Computed values

I4/mcm Ni2B (101) on top of P-3m1 HfSe2 (0001)
functional: r2SCAN+rVV10
remark: this method failed a lab check: work of separation
work per unit area to separate the interface into two free surfaces: 1.15 J/m²

RbRh3S5 (C2/m)
functional: r2SCAN
E_hull: 0.0 meV/atom
cohesive energy of the solid: 4.29 eV atom⁻¹
ρ_calc: 5.28 g/cm³

RbPaVO5 (C2/c)
functional: r2SCAN
E_hull: 76 meV/atom
cohesive energy of the solid: 6.29 eV atom⁻¹
ρ_calc: 5.42 g/cm³
heat of formation with spin-orbit effects included: -3.049 eV atom⁻¹

chalcopyrite MgGeSb2, T = 300 K
functional: r2SCAN+rVV10
lattice thermal conductivity along the a axis within a single 100 nm grain: 3.6 W/m-K
intragranular κ_lat along the b axis (grain size 100 nm): 3.6 W/m-K
κL along c in a single 100 nm grain: 3.4 W/m-K

Ti2Co2CuAl5 (P4/mbm)
functional: r2SCAN
aluminum 3p occupation number per atom: 2.5
occupied Al 3p band centre relative to EF: -3.85 eV

Mg2OSe (Pmmn), T = 300 K
functional: r2SCAN
median mean free path Λ of thermal energy carriers: 16 nm
median vg (heat carriers): 3.3 km/s
median phonon scattering time for heat-carrying modes: 5.4 ps

sodium pyrosulphate (P-1)
functional: r2SCAN
largest ωLO among the polar modes: 1348 cm^-1

Tl2Zn2Si8O19 (C2)
functional: r2SCAN
mean atoms-in-molecules (AIM) basin volume for Tl: 28.1 Å^3
mean atoms-in-molecules (AIM) basin volume for Zn: 10.7 Å^3
mean atoms-in-molecules (AIM) basin volume for Si: 2.7 Å^3
mean atoms-in-molecules (AIM) basin volume for O: 17.0 Å^3